Calculated properties

## Al₃AuTi₄ (#123), on the lattice of Ti4AuIn3
r²SCAN+SOC results
density of states within about 0.2 eV of the Fermi level: 0.953 states/eV per atom

## AuMo (#67)
PBEsol results
density of states within about 0.2 eV of the Fermi level: 0.679 states/eV per atom
mean Fermi velocity: 5.270 10⁵ m/s